DFT results

Within DFT (LDA), TiZr2Cu (P4mm) is found to have a cell volume (4 atoms) of 69.99 Å³ and a volume per atom of 17.50 Å³. Within DFT-r2SCAN, Pt3S2Se (P4_2/mmc) is found to have a unit cell volume of 235.3 Å³ and a number of formula units Z of 2. Within DFT-PBEsol, Al2Fe2Si (P-3m1) is found to have a cell volume (5 atoms) of 64.43 Å³. Within optPBE-vdW, TiTa2V3C3 (P3m1) is found to have a volume of the conventional unit cell of 111.7 Å³ and a number of atoms in the cell of 9. Within DFT-HSE06, As2BGa3PSb (P1) is found to have a unit-cell volume of 166.6 Å³, a number of formula units Z of 1 and a volume per atom of 20.82 Å³. Within DFT-r2SCAN, AlNOZn (Pna2_1) is found to have a volume of the unit cell of 177.1 Å³ and a number of formula units Z of 4. N5Ta3W2 (Amm2) was studied in MACE-MPA-0 (machine-learned potential), where its unit cell volume (20 atoms) equals 208.5 Å³ and its volume per atom equals 10.42 Å³. Within PET-OMAD-S+D3(BJ) (machine-learned potential), InTe (P6_3/mmc) is found to have a unit-cell volume (8 atoms) of 263.2 Å³. GaNZr2 (R3m) was studied in DFT-PBEsol, where its cell volume (hexagonal axes, Z = 3) equals 189.3 Å³ and its volume per atom equals 15.77 Å³. HgS2Zn (R3m) was studied in DFT-PBE, where its cell volume (hexagonal axes) equals 282.4 Å³ and its number of formula units Z equals 3. Within DFT-PBE, Dy4Fe16La3 (I-42m) is found to have a cell volume V of 782.9 Å³ and a number of atoms in the cell of 46. Mo3S8V (Imm2) was studied in PBE+D3(BJ), where its cell volume equals 407.3 Å³ and its number of formula units Z equals 2. Within DFT-r2SCAN, BaO6TeZr (P-31c) is found to have a volume of the unit cell of 291.8 Å³ and a number of formula units Z of 2. Within MACE-MPA-0+D3(BJ) (machine-learned potential), AuInSe2 (Fmm2) is found to have a unit cell volume (Z = 8) of 900.7 Å³. Within DFT-PBE, Cr3Er2Ge (Ama2) is found to have a unit cell volume of 420.7 Å³, a number of atoms in the cell of 24 and a volume per atom of 17.53 Å³. Within DFT-r2SCAN, Ag2CuHf (Fm-3m) is found to have a unit cell volume (Z = 4) of 268.3 Å³. Within HSEsol, AgCd2GaS4 (Pmn2_1) is found to have a cell volume of 365.0 Å³, a number of formula units Z of 2 and a volume per atom of 22.81 Å³. Within DFT-PBEsol, CdPbS4Tl2 (I-42m) is found to have a volume of the unit cell (Z = 2) of 400.3 Å³. Within DFT-PBEsol, Ga2InN4Sc (C2/m) is found to have a unit-cell volume of 170.0 Å³ and a number of formula units Z of 2. Pd2Pt2Zn (C2/m) was studied in DFT-HSE06, where its volume of the conventional unit cell (Z = 2) equals 147.7 Å³. sinoite (N2OSi2) was studied in RPBE, where its volume of the conventional unit cell equals 247.6 Å³ and its number of atoms in the cell equals 20. Within PBE+D3(BJ), MgZnCl4 (C2/m) is found to have a unit cell volume of 261.6 Å³ and a number of formula units Z of 2. Within MACE-MPA-0 (machine-learned potential), BaLiBiTe3 (P21/m) is found to have a unit cell volume of 426.8 Å³ and a number of formula units Z of 2. FMn2N (Cmmm) was studied in DFT-r2SCAN, where its volume of the conventional unit cell equals 1931 Å³, its number of formula units Z equals 40 and its volume per atom equals 12.07 Å³.